DFT results

revTPSS predicts that Cr2Si (Fddd) has a magnetic moment of 0.00 μB/formula unit.
r²SCAN+rVV10 predicts that Cs2TaBr4F2 (C2/m) has a net moment per formula unit of 0.00 μB.
DFT (r2SCAN) gives Fe5Al4Si (C2/m) a net moment per formula unit of 0.00 μB.
DFT (PBEsol) gives ZrTaCoSi2 (I-4m2) (remark: another spin order may be lower) a net moment per formula unit of 1.54 μB.